Simulation summary

VTiInBr6 (space group C2, No. 5) by HSE06 -> size of the largest magnetic moment inside any vanadium atomic sphere 2.58 μB, size of the largest magnetic moment inside any titanium atomic sphere 0.90 μB
Cu2Tl2NaF6 (space group C2/m, No. 12) by HSE06 -> size of the largest magnetic moment inside any copper atomic sphere 0.42 μB
Ni2MgBiO6 (space group R3, No. 146) by HSE06 -> size of the largest magnetic moment inside any nickel atomic sphere 1.48 μB
Rb7SmFe6O34P8 (space group P-1, No. 2) by HSE06 (remark: 4f moments left out) -> size of the largest magnetic moment inside any iron atomic sphere 4.03 μB, size of the largest magnetic moment inside any oxygen atomic sphere 0.10 μB
titanium monoxide (TiO) (space group Pmm2, No. 25) by HSE06 -> size of the largest magnetic moment inside any titanium atomic sphere 0.56 μB
Ti4MgS8 (space group R-3m, No. 166) by HSE06 -> size of the largest magnetic moment inside any titanium atomic sphere 0.75 μB
Ag2RbF4 (space group C2/c, No. 15) by HSE06 -> size of the largest magnetic moment inside any silver atomic sphere 0.57 μB, size of the largest magnetic moment inside any fluorine atomic sphere 0.10 μB
Mn2HoO5 (space group Pbam, No. 55) by HSE06 (remark: 4f moments left out) -> size of the largest magnetic moment inside any manganese atomic sphere 3.27 μB [observed: Mn2HoO5 (phase not stated): ordered moment 3.38 μB (for Mn, 1.5 K, Mn3+ site, helical order, neutron diffraction)]
MgNaFr2F6 (space group Fm-3m, No. 225) by HSE06 -> size of the largest magnetic moment inside any fluorine atomic sphere 0.13 μB, size of the largest magnetic moment inside any francium atomic sphere 0.10 μB
InMnPb2Br8 (space group P2/m, No. 10) by HSE06 -> size of the largest magnetic moment inside any manganese atomic sphere 4.56 μB, size of the largest magnetic moment inside any indium atomic sphere 0.30 μB
MnNa2P5O15 (space group P21/m, No. 11) by HSE06 -> size of the largest magnetic moment inside any manganese atomic sphere 3.36 μB
WCrCoO6 (space group P42nm, No. 102) by HSE06 -> size of the largest magnetic moment inside any chromium atomic sphere 2.40 μB
V2InCs3Cl9 (space group C2/m, No. 12) by HSE06 -> size of the largest magnetic moment inside any vanadium atomic sphere 2.40 μB
MnNaAs2O7 (space group C2, No. 5) by HSE06 -> size of the largest magnetic moment inside any manganese atomic sphere 3.34 μB
PaCs2Se3 (space group Cmcm, No. 63) by HSE06 -> size of the largest magnetic moment inside any protactinium atomic sphere 0.83 μB
CaBi2GaO6 (space group R3) by HSE06 -> size of the largest magnetic moment inside any oxygen atomic sphere 0.19 μB, size of the largest magnetic moment inside any bismuth atomic sphere 0.12 μB
OsNa2Rb3O6 (space group C2/m, No. 12) by HSE06 -> size of the largest magnetic moment inside any osmium atomic sphere 0.43 μB
VFeCl6 (space group C2/c, No. 15) by HSE06 -> size of the largest magnetic moment inside any iron atomic sphere 4.09 μB, size of the largest magnetic moment inside any vanadium atomic sphere 1.74 μB, size of the largest magnetic moment inside any chlorine atomic sphere 0.11 μB
CeLiCsBr5 (space group C2/c, No. 15) by HSE06 -> size of the largest magnetic moment inside any cerium atomic sphere 0.99 μB
ScMn2Ba3O9 (space group P63/mmc, No. 194) by HSE06 -> size of the largest magnetic moment inside any manganese atomic sphere 2.53 μB, size of the largest magnetic moment inside any oxygen atomic sphere 0.18 μB
MnZnRb2F6 (space group Fm-3m, No. 225) by HSE06 -> size of the largest magnetic moment inside any manganese atomic sphere 4.28 μB
CsNiOs2O8 (space group P-1) by HSE06 -> size of the largest magnetic moment inside any nickel atomic sphere 1.64 μB, size of the largest magnetic moment inside any osmium atomic sphere 0.49 μB, size of the largest magnetic moment inside any oxygen atomic sphere 0.14 μB
PtNiCa2O6 (space group P21/c, No. 14) by HSE06 -> size of the largest magnetic moment inside any nickel atomic sphere 1.57 μB, size of the largest magnetic moment inside any platinum atomic sphere 0.54 μB, size of the largest magnetic moment inside any oxygen atomic sphere 0.15 μB
Os2La10I15 (space group P-1, No. 2) by HSE06 -> size of the largest magnetic moment inside any osmium atomic sphere 0.12 μB